First-principles data

| Crystal | Space group | Method | Reflectance at 450 nm [%] | Reflectance at 550 nm [%] | Reflectance at 633 nm [%] | Reflectance at 650 nm [%] |
|---|---|---|---|---|---|---|
| Y5Ni2Te | I4/mcm | DFT-r2SCAN | 49 | 50 | 48 | 50 |
| Hf2ZrSe | Cmcm | DFT-r2SCAN | 48 | 55 | 56 | 57 |
| CuSbTe | P213 | DFT-r2SCAN | 63 | 60 | 55 | 56 |
| Ca2MgGa3Al4 | P-4m2 | DFT-r2SCAN | 62 | 59 | 59 | 58 |